Simulation summary

When InSiS3 [C2/m] is calculated with r2SCAN+rVV10, the field gradient Vzz (In) is -14.6 ×10²¹ V/m², the field gradient's asymmetry (In) is 0.10, the quadrupole coupling size (In) is 272 MHz, the highest NQR line (In) is 45.4 MHz, the field gradient Vzz (Si) is -0.83 ×10²¹ V/m² and the field gradient's asymmetry (Si) is 0.17.